Simulation summary

compound; space group; functional; result
ZnSnO3; Pnc2; rigid-ion Morse (force field); "unit cell volume (20 atoms) 217.7 Å³; volume per atom 10.88 Å³"
Zn3MgHg2S6; Pm; PBEsol; "unit cell volume 261.2 Å³; number of atoms in the cell 12"
Sn2ZnBeP2As2; P1; r2SCAN; unit cell volume (8 atoms) 179.3 Å³
AgK5Se3; P-62m; PET-OMat-S (machine-learned potential); unit cell volume (9 atoms) 340.1 Å³
Al9NiRu2Ti4; P4mm; HSE06; "unit cell volume 235.2 Å³; number of formula units Z 1; volume per atom 14.70 Å³"
MoWTaHf; Cmm2; PBEsol; "unit cell volume 136.5 Å³; number of formula units Z 2"
NaGeSbO5; C2/c; r2SCAN; unit cell volume (32 atoms) 395.2 Å³
Co5La2B4; Fmmm; r2SCAN; "unit cell volume (Z = 4) 529.3 Å³; volume per atom 12.03 Å³"